DFT results

TlPbTmCl6 [P-31c] by r2SCAN+rVV10 => mean atomic volume 31.9 Å³ per atom